We ran HSE on a (11-20)-oriented surface of Mg3Y4Bi intermetallic (space group R-3m, #166) (5.3 Å film) and found that its density of electronic states g(E) within roughly 0.2 eV on either side of the Fermi level is 0.822 states/eV per atom.